DFT results

- Cd5PbS6 (P3m1, #156): PET-OMat-S (machine-learned potential) unit cell volume 331.1 Å³, number of formula units Z 1, volume per atom 27.59 Å³
- Hf2O8SiTi (Pm, #6): PET-OMat-S (machine-learned potential) unit cell volume 132.2 Å³, number of atoms in the cell 12
- Hg2PbS2Se (Cmc21, #36): r2SCAN unit cell volume (Z = 4) 714.9 Å³
- Br2CaI2K2 (Cm, #8): SevenNet-l3i5+D3(BJ) (machine-learned potential) cell volume (Z = 2) 512.0 Å³
- CCsFO3Pb (P-6m2, #187): HSE06 unit cell volume 128.3 Å³, number of atoms in the cell 7
- hexagonal MnCoGe (P63/mmc): r2SCAN volume of the unit cell 76.44 Å³, number of formula units Z 2, volume per atom 12.74 Å³
- Al3Ni5 (Cmmm, #65): PBE unit cell volume (16 atoms) 186.6 Å³
- Ba2OTe (P4/nmm, #129): r2SCAN unit cell volume 258.8 Å³, number of formula units Z 2
- chalcopyrite MgSnAs2 (I-42d): r2SCANh conventional cell volume 439.2 Å³, number of formula units Z 4, volume per atom 27.45 Å³
- BrClI2 (Cmc21, #36): r2SCAN+rVV10 conventional cell volume 615.0 Å³, number of formula units Z 4, volume per atom 38.44 Å³
- In5PtY3 (P-62m, #189): r2SCAN volume of the unit cell (9 atoms) 216.4 Å³
- InMg (R-3m, #166): MACE-MPA-0 (machine-learned potential) unit-cell volume (hexagonal axes, 6 atoms) 143.9 Å³
- Zr2CN (P-6m2): PBEsol unit cell volume (8 atoms) 98.19 Å³
- Ti3Nb2B6 (Cmmm): PBEsol unit cell volume (22 atoms) 223.1 Å³
- Hf3O8Zr (P-4m2, #115): LDA conventional cell volume 127.7 Å³, number of formula units Z 1, volume per atom 10.64 Å³
- CuGa2LiSe4 (I-42m, #121): r2SCAN cell volume V (Z = 2) 356.7 Å³